Calculated properties

hexagonal YRh3Ge2 (space group P6/mmm, No. 191); DFT (r2SCAN); product of resistivity and electron mean free path along the least favourable axis 45.5 ×10⁻¹⁶ Ω m²